Simulation summary

crystal, space group, functional, remark, result
KLiCrCl6, F-43m, PBEsol, -, cell volume 825.7 Å³; number of formula units Z 4; volume per atom 22.94 Å³
BaTeS3, Pnma, r2SCAN+rVV10, -, cell volume (Z = 4) 564.4 Å³
W6Mo3Cr3C2N10, Cm, r²SCAN, "doubtful: the cells may be in different spin or electronic states, so their differences needn't come from the stated change", cell volume (48 atoms) 461.1 Å³
Fe2Ni, P-3m1, MACE-MPA-0 (machine-learned potential), -, cell volume (3 atoms) 34.93 Å³
HfS, F-43m, r²SCAN, -, cell volume (Z = 4) 180.6 Å³; volume per atom 22.57 Å³
InGaSeTe, P3m1, rVV10, -, cell volume 250.7 Å³; number of formula units Z 2
TlBaAsO4, Pnma, r²SCAN, -, cell volume 485.8 Å³; number of formula units Z 4
Ba3I5Cl, P21/m, PBE, -, cell volume (Z = 2) 1309 Å³; volume per atom 72.71 Å³
KTaF6, P4_2/mcm, PBEsol, -, cell volume 274.4 Å³; number of atoms in the cell 16; volume per atom 17.15 Å³
RuCo2Al3, P4/mmm, AM05, -, cell volume (Z = 1) 71.63 Å³
Ti2ZnIn, P4/mmm, PET-MAD-S 1.6 (machine-learned potential), -, cell volume (4 atoms) 68.16 Å³; volume per atom 17.04 Å³
NbGe3, Cmcm, r²SCAN, -, cell volume (Z = 4) 276.6 Å³; volume per atom 17.29 Å³